{"formula": "K3U2Se6", "sg": "No. 167", "xc": "r2SCAN+rVV10, with faces that PET-OMat relaxed and DFT didn't", "energy of formation for a particle size of 5 nm, from surface slabs optimised solely by an ML potential [eV atom⁻¹]": -1.46}